{"formula": "rhombohedral Al2O3", "sg": "R3m", "xc": "r2SCAN meta-GGA", "shortest Al–O bond length [angstrom]": 1.73}
{"formula": "monoclinic BaGa2GeO6", "sg": "C2/c", "xc": "r2SCAN meta-GGA", "electron density-of-states effective mass [m_0]": 0.38, "effective density of states in the conduction band at 300 K [per cm³]": 5.9e+18, "spacing of the two lowest CBs [eV]": 1.93, "valence-band hole effective mass [m_0]": 4.1, "density of states effective mass of holes [m_0]": 5.2, "VB effective density of states at 300 K [per cm³]": 3e+20}
{"formula": "orthorhombic OsB2", "sg": "Pmmn", "xc": "r2SCANh", "single-crystal elastic constant C33 [GPa]": 809, "single-crystal elastic constant C44 [GPa]": 200, "single-crystal elastic constant C66 [GPa]": 214}
{"formula": "rhombohedral TiSnCl6", "sg": "R-3", "xc": "HSE06 hybrid DFT", "theoretical E_g (direct) [eV]": 2.04}